Simulation summary

Task: estimate the PBEsol result for InAl3PAs3 (Pmm2) (-2.4% uniaxial strain along [001]).
Answer: ΔE vs. the undeformed cell 2.630 meV/atom and stress along the uniaxial loading direction (positive for tension) -1.443 GPa

Q: What does r2SCAN+rVV10 give for the Cd_In defect (6-fold site) in magnesium indate (MgIn2O4) (Imma) (1 in 8)?
A: The net spin magnetic moment per cell is 1 μ_B and the largest on-site spin moment is 0.175 μ_B.